Lu6Se2S3 [C2/m] by r2SCAN → cell volume V 479.4 Å³, number of atoms in the cell 22, volume per atom 21.79 Å³
HfSn4S6Se4 [P3m1, No. 156] by r²SCAN+D3(BJ)-ATM → cell volume V (15 atoms) 364.4 Å³
NbMoSe4 [P-6m2, No. 187] by PBE+D3(BJ) → cell volume V (6 atoms) 122.0 Å³
TiV5 [P-1, No. 2] by PBEsol → cell volume V (Z = 1) 80.88 Å³, volume per atom 13.48 Å³
Mg4ZnS5 [R-3m, No. 166] by PBEsol → cell volume V (hexagonal axes, 30 atoms) 511.4 Å³
VCoGa8 [P4/nmm, No. 129] by r2SCAN → cell volume V 350.4 Å³, number of atoms in the cell 20
GeTi2O6 [C222, No. 21] by vdW-DF-C09 → cell volume V (Z = 2) 335.1 Å³, volume per atom 18.62 Å³
LaSi2TaO8 [I-4m2, No. 119] by PBEsol → cell volume V (Z = 2) 282.1 Å³
Hg7Cd4MoTe8S4 [P1, No. 1] by r²SCAN+rVV10 → cell volume V 744.0 Å³, number of atoms in the cell 24, volume per atom 31.00 Å³
Zn3Ge3P4F4 [Imm2] by PBE → cell volume V (28 atoms) 537.4 Å³
RbIn2BiI6 [R3] by r2SCAN → cell volume V (hexagonal axes) 1470 Å³, number of atoms in the cell 30
Zr5Ru4In [P4/mmm, No. 123] by r2SCAN → cell volume V (10 atoms) 183.1 Å³
Sc2S3 [Fddd, No. 70] by HSE06 → cell volume V (80 atoms) 1706 Å³, volume per atom 21.33 Å³
KScNb2O6 [P4/mmm, No. 123] by MACE-MPA-0 (machine-learned potential) → cell volume V 130.1 Å³, number of atoms in the cell 10
PrZr3F15 [R3m, No. 160] by r2SCAN → cell volume V (hexagonal axes) 817.4 Å³, number of formula units Z 3, volume per atom 14.34 Å³
Cr2O3 [R-3c] by MS2 → cell volume V (hexagonal axes) 288.9 Å³, number of atoms in the cell 30